Computed values

We ran r2SCAN+U on orthorhombic Ti$_{3}$SrO$_{4}$ [Immm] and found that its average volume per atom is 13.5 Å3/atom.
When a (10$\bar{1}$0) slab of trigonal PtRh$_{2}$Mn$_{3}$ [P$\bar{3}$m1] (thickness t = 3.7 Å) is calculated with HSE06, the net magnetization is 2.54 μB/atom.
We ran PBEsol on cubic ordered Mg$_{0.5}$Zn$_{0.5}$La [Fm$\bar{3}$m] and found that its average volume per atom is 27.2 Å3/atom.
When triclinic Al$_{24}$Pt$_{9}$La$_{4}$ [P$\bar{1}$] is calculated with r2SCAN, the orbital-resolved DOS at E$_{F}$ for La 5d (eV⁻¹ per La atom) is 0.40, the orbital-resolved DOS at E$_{F}$ for La 4f (eV⁻¹ per La atom) is 0.050, the orbital-resolved DOS at E$_{F}$ for Pt 5d (eV⁻¹ per Pt atom) is 0.088 and the orbital-resolved DOS at E$_{F}$ for Al 3p (eV⁻¹ per Al atom) is 0.15.
We ran r2SCAN on monoclinic MoNa$_{3}$N$_{3}$ [Cc] and found that its minimum Mo–N interatomic distance is 1.80 Å and its minimum Na–N interatomic distance is 2.33 Å.
We ran diffusion Monte Carlo on cohesion (with LDA's fixed nodes, against r2SCAN) on KAl3Si3O10(OH)2 [Cc] and found that its DMC correction to E$_{coh}$ is 0.02 eV/atom.
When monoclinic Ti$_{2}$Sr$_{2}$O$_{5}$ [Cc] is calculated with r2SCAN+U, the energy above the convex hull is 60 meV/atom and the mass density is 4.57 g/cm³.
When tetragonal AlPd$_{9}$Ti$_{2}$ [P4/mmm] is calculated with r2SCAN, the V$_{zz}$ at the Ti nucleus is 0.12 ×10²¹ V/m², the η$_{Q}$(Ti) is 0.00, the magnitude of the Ti quadrupole coupling constant is 0.718 MHz, the position of the highest-frequency peak in the titanium NQR spectrum is 0.154 MHz, the V$_{zz}$ at the Al nucleus is 0.05 ×10²¹ V/m² and the η$_{Q}$(Al) is 0.00.
When tetragonal Au$_{2}$BaO$_{2}$ [I4$_{1}$/amd] is calculated with r2SCAN, the V$_{zz}$ at the Ba nucleus is -13.2 ×10²¹ V/m², the η$_{Q}$(Ba) is 0.00, the magnitude of the Ba quadrupole coupling constant is 75.6 MHz, the position of the highest-frequency peak in the barium NQR spectrum is 37.8 MHz, the V$_{zz}$ at the O nucleus is -8.51 ×10²¹ V/m² and the η$_{Q}$(O) is 0.25.
When WRh2Ni [I4/mmm] is calculated with OFR2, the average volume per atom is 13.3 Å3/atom.
We ran r2SCAN+rVV10 on monoclinic PdAgTe$_{4}$ [C2/m] and found that its theoretical electronic band gap E$_{g}$ with SOC included is 0.00 eV.
We ran Stillinger-Weber (force field) on rhombohedral Zn$_{5}$S$_{3}$SeTe [R3m] (+3% equibiaxial strain in (10$\bar{1}$0)) and found that its total energy per atom referenced to zero strain is 16.63 meV/atom and its average in-plane normal stress (+ tensile, − compressive) is 3.737 GPa.
When FeCo3Ni [P21/m] is calculated with PBEsol, the electronic density of states near the Fermi level (within about 0.2 eV) is 0.954 states/eV per atom, the spin polarization near the Fermi level is -66.60 % and the largest atomic spin magnetic moment is 2.572 μB.
We ran PBEsol on Tl2HfZrS4Cl2 [Pm] and found that its bulk modulus B$_{0}$ is 30 GPa.
We ran r2SCAN on trigonal Cd$_{2}$CaK$_{3}$F$_{9}$ [P$\bar{3}$m1] and found that its energy above the convex hull is 27 meV/atom, its cohesive energy per atom is 4.00 eV/atom and its mass density is 3.60 g/cm³.
When C16H16ClNO3 [P21] is calculated with r2SCAN+rVV10 shifted to the HSE06 gap, the static refractive index n(0) is 1.84, the ion-clamped dielectric constant is 3.38, the n(589 nm) is 1.95, the zero-frequency electronic birefringence Δn(0) is 0.387, the 589 nm birefringence is 0.520 and the constringence is 8.4.
In experiments on NbC (Fm-3m), the formation enthalpy is -140 kJ/mol (NaCl-type). We ran r2SCAN on rocksalt niobium carbide and found that its formation enthalpy is -0.64 eV/atom.
We ran r2SCAN on a random alloy of Ba5Nb2.5Ta1.5O15 [P-3m1] and found that its ΔE$_{mix}$ is -0.3 meV/atom, its alloy interaction parameter is -0.008 eV per shared site, its mass density is 6.87 g/cm³ and its excess volume relative to Vegard's law is 0.0 %.
We ran HSE06 on europium at the indium position (EuIn) in a-O$_{60}$In$_{40}$ (remark: this method missed its lab check; a learned potential made the glass; only 3 of 6 sites gave a value) and found that its standard deviation over sites of the vertical charge transition level above the VBM, charge +1 to 0 is 0.35 eV.
When tetragonal Zn$_{4}$Sc [I4/mmm] is calculated with r2SCAN, the V$_{zz}$ at the Sc nucleus is 2.58 ×10²¹ V/m², the η$_{Q}$(Sc) is 0.00, the magnitude of the Sc quadrupole coupling constant is 13.7 MHz and the position of the highest-frequency peak in the scandium NQR spectrum is 2.94 MHz.
We ran r2SCAN on BaMnRhO6 [P312] (at 300 K) and found that its frequency ω at which the normalized cumulative κ$_{L}$ of 100 nm grains reaches 50% is 81 cm^-1 and its frequency ω at which the normalized cumulative κ$_{L}$ of 100 nm grains reaches 90% is 289 cm^-1.
When orthorhombic Sc$_{3}$GeSe$_{2}$ [Immm] is calculated with r2SCAN, the ħω_p is 3.9 eV, the square root of the mean-square Fermi velocity is 0.63 ×10⁶ m/s, the ω$_{log}$ is 22 meV, the λ-weighted rms phonon frequency √⟨ω²⟩ is 24 meV, the λ⟨(ħω)²⟩ is 130 meV² and the phonon energy at 50% of the integrated e-ph coupling strength λ is 24 meV.
When monoclinic Os$_{2}$La$_{2}$Ge$_{2}$C [C2/m] is calculated with r2SCAN, the N(E$_{F}$) is 0.49 per eV per atom.
When orthorhombic PtTa [Cmcm] is calculated with PET-OMAD-S (machine-learned potential), the frequency of the lowest Γ-point optical mode (negative values denote imaginary frequencies) is 87.28 cm^-1.
We ran LDA on Hf2C [R-3m] (remark: doubtful: it includes the strain energy of another functional's geometry) and found that its formation enthalpy is -0.71 eV/atom.
We ran r2SCAN+rVV10 on triclinic WHg$_{2}$Br$_{8}$ [P$\bar{1}$] and found that its average volume per atom is 30.0 Å3/atom.
When cubic Al$_{6}$Sr$_{4}$O$_{12}$S [I$\bar{4}$3m] is calculated with r2SCAN, the ⟨q$_{Bader}$⟩(Sr) is 1.63 e, the ⟨q$_{Bader}$⟩(Al) is 2.57 e, the ⟨q$_{Bader}$⟩(O) is -1.70 e and the ⟨q$_{Bader}$⟩(S) is -1.55 e.
We ran HSE06 + spin-orbit coupling on electrons in SrTiO3 [P4mm] and found that its Seebeck coefficient at 600 K and a carrier concentration of 1e+18 cm⁻³ is -654 μV/K, its Seebeck coefficient at 600 K and a carrier concentration of 1e+19 cm⁻³ is -457 μV/K, its Seebeck coefficient at 600 K and a carrier concentration of 1e+20 cm⁻³ is -273 μV/K and its Seebeck coefficient at 600 K and a carrier concentration of 1e+21 cm⁻³ is -129 μV/K.
When tetragonal Ba$_{2}$Sb [I4/mmm] (-0.5% uniaxial deformation along [110]) is calculated with PET-OMat-S (machine-learned potential), the total energy per atom referenced to zero strain is 0.119 meV/atom and the uniaxial normal stress (compression negative) is -0.177 GPa.
When a (201) slab of tetragonal InLu$_{2}$Si$_{2}$ [P4/mbm] is calculated with r2SCAN, the vacuum work function is 4.03 eV.
When a sulfur monovacancy (VS) in hexagonal W$_{3}$Se$_{4}$S$_{2}$ [P$\bar{6}$m2] is calculated with r2SCAN+rVV10 with HSE06 band edges (remark: further charges may be stable; The perfect crystal gains by a distortion that a defect or a carrier set off in another calculation, so it is probably unstable at 0 K, and these numbers are for the undistorted form), the zero-phonon line for hole capture in charge state -1 is 0.90 eV, the relaxation energy for hole capture in charge state -1 is 0.10 eV, the mean phonon energy of the q → q + 1 hole-capture transition with q = -1 is 22 meV, the lower bound on the Huang–Rhys factor S for hole capture in charge state -1 is 4.3, the classical energy barrier for hole capture by multiphonon emission at charge -1 is 1.67 eV and the peak emission energy E$_{em}$ for hole capture at charge -1 (if radiative) is 0.80 eV.
We ran r2SCAN with HSE06 band edges on a Mn$_{3}$Ni electrode on HfO$_{2}$ (remark: a learned potential made the glass; doubtful) and found that its hole injection barrier is 3.683 eV.